With r2SCAN+rVV10, we obtain for Rb2Pu2HfS6 (C2/m) a formation enthalpy of -1.92 eV per atom.

With HSE06 hybrid DFT, we obtain for F on O's site in amorphous Al2SiO5 (mean over sites) (remark: this method failed its lab check; a learned potential made the glass; HSE06 spreads holes too much in silica; the carrier often lies away from the defect) a (+/0) thermodynamic transition level above the valence band edge of 4.76 eV and a (+/0) thermodynamic transition level below the conduction band edge of 0.98 eV.

Calculations on cubic La(100)/tetragonal SrZnF₄(001) with r2SCAN+rVV10 yield a shortest interatomic distance across the interface of 2.39 Å and an interfacial dipole shift of -1.05 eV.

With r2SCAN+rVV10, we obtain for C13H12Br2N2Zn (P-1) an average volume per atom of 11.4 Å^3/atom.

With r2SCAN+rVV10, we obtain for C₁₃H₁₀BrN₅O₈ (P1, triclinic) an energy above the hull (EAH) of 483 meV per atom, an energy of cohesion of 4.83 eV per atom and a mass density of 1.92 g/cm3.

Calculations on CaHfF6 (Fm-3m) with GGA-PBEsol yield a lowest zone-center optical phonon frequency (negative if imaginary) of 23.11 cm-1, an average high-frequency dielectric constant of 1.949, a directionally averaged long-wavelength refractive index of 1.396 and a signed birefringence (n_ε − n_ω) of 0.000.

Calculations on La3Cu9Ga2 (Immm) with r2SCAN meta-GGA yield an electronic density of states at the Fermi level N(E_F) of 0.51 per eV per atom.

With r2SCAN+rVV10, we obtain for VHTe₂ (R3m, rhombohedral) a zz component of the V electric-field-gradient tensor in its principal axis system of -1.68 ×10²¹ V/m², a V quadrupolar asymmetry parameter η_Q of 0.00, a magnitude of e²qQ/h at the V site of 2.11 MHz, a V NQR frequency ν_NQR (highest line) of 0.452 MHz, a zz component of the H electric-field-gradient tensor in its principal axis system of -0.40 ×10²¹ V/m² and a H quadrupolar asymmetry parameter η_Q of 0.00.

With r2SCAN + spin-orbit coupling, we obtain for NbFeCoAl (F-43m) a μ_orb of Co (spins ∥ c) of 0.046 Bohr magnetons and an orbital moment of Co for a-axis magnetisation of 0.043 Bohr magnetons.

With r2SCAN meta-GGA, we obtain for Sc₅HfIn₄ (P4/mmm, tetragonal) a Sc 3d contribution to N(E_F) in states per eV per Sc atom of 0.74, a Hf 5d contribution to N(E_F) in states per eV per Hf atom of 0.77, an In 5s contribution to N(E_F) in states per eV per In atom of 0.022 and an In 5p contribution to N(E_F) in states per eV per In atom of 0.15.

With r2SCAN + spin-orbit coupling, we obtain for holes in CsLaS2 (R-3m) a S (900 K, doping 1e+18 cm⁻³) of 849 uV/K, a S (900 K, doping 1e+19 cm⁻³) of 651 uV/K, a S (900 K, doping 1e+20 cm⁻³) of 453 uV/K and a S (900 K, doping 1e+21 cm⁻³) of 258 uV/K.

Calculations on Mn₆Ni₁₆As₇ (Fm3̄m, cubic) with r2SCAN meta-GGA yield a number of electrons in occupied 4p states per As atom of 3.9 and an arsenic 4p band centre (filled states only, Fermi level at zero) of -5.63 eV.

Calculations on CuInGa (Pmmm, orthorhombic) with r2SCAN meta-GGA yield a zz component of the Cu electric-field-gradient tensor in its principal axis system of -0.91 ×10²¹ V/m², a Cu quadrupolar asymmetry parameter η_Q of 0.85, a magnitude of e²qQ/h at the Cu site of 4.84 MHz, a Cu NQR frequency ν_NQR (highest line) of 2.69 MHz, a zz component of the In electric-field-gradient tensor in its principal axis system of -3.20 ×10²¹ V/m² and an In quadrupolar asymmetry parameter η_Q of 0.42.

With r2SCAN meta-GGA, we obtain for YScCTe (P6̄m2, hexagonal) a wavelength of the dip in reflectivity of 460 nm and a reflectance at the dip minimum of 28 %.

Calculations on TiP₄O₁₂ (Pbcn, orthorhombic) with r2SCAN meta-GGA yield a formation enthalpy of -2.44 eV per atom.

Calculations on NbVNi (Amm2, orthorhombic) with r2SCAN meta-GGA yield a Nb 4d contribution to N(E_F) in states per eV per Nb atom of 0.94, a V 3d contribution to N(E_F) in states per eV per V atom of 0.89 and a Ni 3d contribution to N(E_F) in states per eV per Ni atom of 0.64.